{"formula": "BiSbSe3S", "sg": "#8", "xc": "r2SCAN+rVV10", "unit cell volume [Å³]": 642.7, "number of atoms in the cell": 24}
{"formula": "EuZn2P2", "sg": "#164", "xc": "vdW-DF-cx", "cell volume V [Å³]": 95.40, "number of atoms in the cell": 5, "volume per atom [Å³]": 19.08}
{"formula": "wurtzite SiGe", "sg": "#186", "xc": "GFN1-xTB (tight binding)", "unit cell volume [Å³]": 92.62, "number of formula units Z": 2}
{"formula": "NdAg8Zn4", "sg": "I4/mmm", "xc": "DFT (r2SCAN)", "unit cell volume [Å³]": 454.7, "number of formula units Z": 2}
{"formula": "Ti3Fe5RuSiGe2", "sg": "#8", "xc": "DFT (r2SCAN)", "conventional cell volume [Å³]": 287.7, "number of formula units Z": 2}
{"formula": "Na2PbHg3Cl12", "sg": "#10", "xc": "HSE06+D3", "unit-cell volume (18 atoms) [Å³]": 485.1, "volume per atom [Å³]": 26.95}
{"formula": "CdOsBr6", "sg": "R-3", "xc": "DFT (r2SCAN)", "cell volume (hexagonal axes) [Å³]": 648.3, "number of formula units Z": 3}
{"formula": "CdSnO3", "sg": "R32", "xc": "SevenNet-l3i5 (machine-learned potential)", "volume of the unit cell (hexagonal axes) [Å³]": 406.0, "number of atoms in the cell": 30}
{"formula": "AgInTcCl6", "sg": "R3", "xc": "DFT (LDA)", "unit cell volume (hexagonal axes, Z = 3) [Å³]": 585.9}
{"formula": "MoIr", "sg": "R-3m", "xc": "DFT-PBE", "volume of the conventional unit cell (hexagonal axes) [Å³]": 90.36, "number of atoms in the cell": 6, "volume per atom [Å³]": 15.06}
{"formula": "NaLaSe2", "sg": "R-3m", "xc": "DFT (LDA)", "cell volume (hexagonal axes, Z = 3) [Å³]": 318.7, "volume per atom [Å³]": 26.56}
{"formula": "Rb2Li2Zn2Te3S", "sg": "#5", "xc": "DFT (r2SCAN)", "unit cell volume [Å³]": 561.7, "number of formula units Z": 2, "volume per atom [Å³]": 28.08}